Simulation summary

| crystal | space group | theory | remark | result |
|---|---|---|---|---|
| La2YbTh2 | R-3m | DFT (r2SCAN) | - | total magnetic moment 0.00 μB per formula unit |
| Ta4C2N | P-3m1 | r²SCAN+rVV10 | - | total magnetic moment per formula unit 0.00 μB |
| Ba4Sb5Br2 | I4/mmm | optB86b-vdW | - | total moment μ_tot 0.00 μB per formula unit |
| MnPt5 | Amm2 | DFT-PBEsol | doubtful: a missing or small moment may come from starting with too little spin, or none | magnetic moment per formula unit 0.00 μB |
| BeSiO3 | R-3m | DFT (r2SCAN) | - | total magnetic moment 0.00 μB per formula unit |
| RbHBrF | Ima2 | DFT (r2SCAN) | - | net magnetic moment 0.00 μB/formula unit |
| HfNbB4 | Cmcm | DFT (r2SCAN) | - | net magnetic moment 0.00 μB/formula unit |
| TiCrCo2Sb2 | R3m | DFT-PBEsol | another spin order may be lower | magnetic moment 2.00 μB per formula unit |